First-principles data

Ta2NbMo5 [I4/mmm] by r2SCAN meta-GGA -> unit cell volume 262.1 Å³, number of atoms in the cell 16, volume per atom 16.38 Å³
orthorhombic chromium tetraboride [#58] by DFT (PBEsol) -> unit cell volume (10 atoms) 72.23 Å³, volume per atom 7.223 Å³
tetragonal CuDyOSe [#129] by SevenNet-l3i5 (machine-learned potential) -> unit cell volume 132.4 Å³, number of atoms in the cell 8
BaLaCu2Ge2 [P-3m1] by r2SCAN meta-GGA -> unit cell volume 144.3 Å³, number of formula units Z 1
orthorhombic VMnBa2O6 [#25] by r2SCAN meta-GGA -> unit cell volume 128.3 Å³, number of formula units Z 1, volume per atom 12.83 Å³
cubic AlMn4Zr [#216] by r2SCAN meta-GGA -> unit cell volume (24 atoms) 356.4 Å³
monoclinic Ru2Tm3La2 [#15] by DFT (PBEsol) -> unit cell volume (28 atoms) 709.8 Å³
Au2CdSiTe4 [I-42m] by LDA+U -> unit cell volume 472.3 Å³, number of formula units Z 2
BaAuSb [P63/mmc] by PET-OMAD-S (machine-learned potential) -> unit cell volume (6 atoms) 180.7 Å³
triclinic Cd2Zn2SeS3 [#1] by WC -> unit cell volume 174.3 Å³, number of formula units Z 1
monoclinic Ta7Nb3 [#12] by r2SCAN meta-GGA -> unit cell volume 361.3 Å³, number of atoms in the cell 20
Bi2Se3 [C2/m] by DFT-LDA -> unit cell volume 273.2 Å³, number of atoms in the cell 10, volume per atom 27.32 Å³
monoclinic Al6Cr8Zr3ScC6 [#8] by r2SCAN meta-GGA -> unit cell volume (Z = 2) 612.0 Å³
orthorhombic Sc4Sb3Se [#65] by r2SCAN meta-GGA -> unit cell volume 387.2 Å³, number of atoms in the cell 16, volume per atom 24.20 Å³
cubic AgBC4P4 [#215] by DFT-LDA -> unit cell volume 268.3 Å³, number of formula units Z 1
orthorhombic InPtMgCa [#36] by r2SCAN meta-GGA -> unit cell volume 357.9 Å³, number of atoms in the cell 16
tetragonal Cd2AsAt [#122] by r2SCAN meta-GGA -> unit cell volume 562.5 Å³, number of atoms in the cell 16, volume per atom 35.16 Å³
orthorhombic In6AsSb5 [#25] by DFT-LDA -> unit cell volume (12 atoms) 395.3 Å³
rhombohedral Zr5As2Te4 [#166] by r²SCAN+D4 -> unit cell volume (hexagonal axes) 810.8 Å³, number of formula units Z 3
Ni7Si [P-6m2] by HSE06 hybrid DFT (remark: doubtful: the cells may be in different spin or electronic states, so their differences needn't come from the stated change) -> unit cell volume (8 atoms) 87.56 Å³
cubic Mn3CdCu2O8 [#212] by r²SCAN+rVV10 -> unit cell volume (Z = 4) 585.8 Å³, volume per atom 10.46 Å³
tetragonal BiBa2Rb2Sb [#115] by HSE06 hybrid DFT -> unit cell volume (12 atoms) 605.7 Å³, volume per atom 50.48 Å³
Al2Ga2P3As [Pm] by GFN1-xTB (tight binding) -> unit cell volume (8 atoms) 176.3 Å³
tetragonal AlTl2CsF6 [#139] by r2SCAN meta-GGA -> unit cell volume (Z = 2) 367.6 Å³, volume per atom 18.38 Å³
monoclinic LiZr4 [#12] by DFT (PBEsol) -> unit cell volume 207.2 Å³, number of formula units Z 2, volume per atom 20.72 Å³
Pd3Hf [Pm-3m] by PET-OMAD-S (machine-learned potential) -> unit cell volume 61.86 Å³, number of atoms in the cell 4
orthorhombic PdRaO2 [#63] by r²SCAN+rVV10 -> unit cell volume 292.5 Å³, number of atoms in the cell 16
rhombohedral Zn3Be2SSe4 [#160] by r²SCAN0 -> unit cell volume (hexagonal axes, 30 atoms) 594.1 Å³
rhombohedral Hg7S3Te4 [#160] by SevenNet-0 (machine-learned potential) -> unit cell volume (hexagonal axes, Z = 3) 1369 Å³
Sc2ZrIn [P4/mmm] by mBEEF -> unit cell volume 92.26 Å³, number of atoms in the cell 4
monoclinic Sn4Sr2Te5S [#12] by MACE-MPA-0 (machine-learned potential) -> unit cell volume 800.4 Å³, number of atoms in the cell 24, volume per atom 33.35 Å³
IrNiSi2 [Pmc21] by DFT (PBE) -> unit cell volume 107.2 Å³, number of formula units Z 2